Simulation summary

Compound	Space group	Case	Method	Remark	Result
InPt3Sc4	R-3m	-	r2SCAN+rVV10	-	electronic density of states near the Fermi level (within about 0.2 eV) 0.555 states/eV per atom
Hg2MoO6Se	Pbcm	-	r²SCAN	-	electron band mass 1.00 mₑ
Pm-3m ThTe(100) on P21/c TaON(111)	-	-	r2SCAN+rVV10	this method failed a lab check: work of separation	interfacial work of separation 3.25 J m⁻²
LaSi2P6	Cmc21	C substitutional on P, Wyckoff position 4a (0, 0.16, 0.72)	r2SCAN with HSE06 band edges	-	charge-state transition level (0/-1) referenced to the VBM 0.43 eV; charge-state transition level (0/-1) under the CBM 1.03 eV